Computed values

## Zn4HgS5 (space group R3m)
r2SCAN meta-GGA results
unit cell volume (hexagonal axes): 621.8 Å³
number of formula units Z: 3
volume per atom: 20.73 Å³

## CaCd3F8 (space group Pm-3m)
DFT-LDA results
unit cell volume: 148.1 Å³
number of formula units Z: 1

## Au3Ni intermetallic (space group P63/mmc)
DFT (PBEsol) results
unit cell volume: 123.3 Å³
number of atoms in the cell: 8

## Cd3ZnS3Te (space group P3m1)
BEEF-vdW results
unit cell volume: 219.8 Å³
number of atoms in the cell: 8

## BaCd2BeO4 (space group I-42m)
HSE06 hybrid DFT results
unit cell volume: 219.7 Å³
number of formula units Z: 2

## PtAu2CrO6 (platinum gold chromium oxide) (space group Cmmm)
r2SCAN+U results
unit cell volume (20 atoms): 281.0 Å³

## Na2LiPaS4 (space group P2/m)
r2SCAN meta-GGA results
unit cell volume: 173.8 Å³
number of formula units Z: 1

## SrPd2Sn2 intermetallic (space group P4/nmm)
HSE06 hybrid DFT results
unit cell volume: 232.9 Å³
number of formula units Z: 2